DFT results

- Ta₂Nb₃Mo₄ (No. 164): r²SCAN NN Nb–Mo separation 2.73 Å, d_NN(Mo–Mo) 2.75 Å, NN Ta–Mo separation 2.77 Å
- C₂₄H₃₈Cu₄I₆N₄O₄ (No. 2): r2SCAN+rVV10 d_NN(Cu–Cu) 2.41 Å, NN Cu–I separation 2.54 Å
- C₁₅H₁₅FN₂O₂ (No. 2): r2SCAN+rVV10 NN H–N separation 1.01 Å, NN C–H separation 1.08 Å, NN C–N separation 1.15 Å, NN C–O separation 1.23 Å, NN C–F separation 1.35 Å, d_NN(C–C) 1.37 Å
- Ca₁₁Cu₄In₉ (No. 65): r²SCAN NN Ca–Cu separation 2.90 Å, NN Cu–In separation 2.92 Å, NN Ca–In separation 3.22 Å
- MgFeIn₄ (No. 51): r²SCAN NN Fe–In separation 2.65 Å, NN Mg–Fe separation 2.82 Å
- Pd₂ZrTe₄ (No. 63): r²SCAN NN Pd–Te separation 2.65 Å, NN Zr–Te separation 2.92 Å
- Ca₅Au₄ (No. 14): r²SCAN d_NN(Au–Au) 2.86 Å, NN Ca–Au separation 2.96 Å
- Ac2MnInO6 (C2/m): r2SCAN+U NN Mn–O separation 1.94 Å, NN In–O separation 2.11 Å, NN Ac–O separation 2.46 Å